TaW4Al6 [Amm2, no. 38]
functional: GGA-PBEsol
remark: doubtful: the cell and its end members may not have kept one structure
energy of mixing from Ta5Al6 and W5Al6 in the Cmmm structure: -1.824 meV/atom